DFT results

## NpLaK2Te4 (#10)
r²SCAN+rVV10 results
per-atom electron population of the occupied Np(5f) states: 4.2
occupied Np 5f band centre relative to the VBM: -0.68 eV
per-atom electron population of the occupied Te(5s) states: 1.7
occupied Te 5s band centre relative to the VBM: -10.50 eV
per-atom electron population of the occupied Te(5p) states: 4.7
occupied Te 5p band centre relative to the VBM: -2.10 eV

## Sr3Fe2ZrO9 (P-3m1)
r²SCAN+U results
stiffness coefficient c11: 289 GPa
stiffness coefficient c12: 97.8 GPa
stiffness coefficient c13: 96.7 GPa
stiffness coefficient c33: 284 GPa
stiffness coefficient c44: 92.4 GPa
stiffness coefficient c14: 4.1 GPa

## Ba7Pd5 (C2/m)
r2SCAN results
shear modulus of elasticity: 10 GPa
Young's modulus of elasticity: 27 GPa

## AgYSrTe3 (#63)
r²SCAN+rVV10 results
electric field gradient (EFG) V_zz at silver nuclei: 2.13 ×10²¹ V/m²
quadrupole asymmetry parameter for silver: 0.33
electric field gradient (EFG) V_zz at strontium nuclei: -2.23 ×10²¹ V/m²
quadrupole asymmetry parameter for strontium: 0.24
Sr NQCC (absolute value): 16.5 MHz
frequency of the uppermost Sr NQR line: 2.73 MHz

## Pd3Cu3Sn2 (P-6m2)
r²SCAN, at 300 K with vibrations results
mean atomic volume at T = 300 K (r²SCAN, lattice vibrations included): 15.42 Å3/atom

## Mg2Ag14Te9 (#2)
r²SCAN+rVV10 results
cell volume per atom: 25.4 Å3/atom

## CuAg2AsS4 (#82)
r2SCAN results
percentage change in lattice constant a for a volume change of 1%: 0.26
relative change in cell parameter c (%) for a relative volume change of 1%: 0.48

## In6PtPd5 (#65)
r2SCAN results
ε″ (interband, 3 eV): 9.0
ε″ (interband, 5 eV): 7.1